Simulation summary

1. UFe4Al8 (space group I4/mmm, No. 139): r2SCAN vib. entropy (50 K) 14 J/(mol K), vib. entropy (100 K) 72 J/(mol K), vib. entropy (200 K) 208 J/(mol K), vib. entropy (298 K) 316 J/(mol K), vib. entropy (600 K) 528 J/(mol K), vib. entropy (1000 K) 690 J/(mol K)
2. perovskite cesium calcium hydride (CsCaH3) (space group Pm-3m, No. 221): r2SCAN vib. entropy (50 K) 17.0 J/(mol K), vib. entropy (100 K) 40.5 J/(mol K), vib. entropy (200 K) 76.5 J/(mol K), vib. entropy (298 K) 105.0 J/(mol K), vib. entropy (600 K) 171.5 J/(mol K), vib. entropy (1000 K) 229.5 J/(mol K)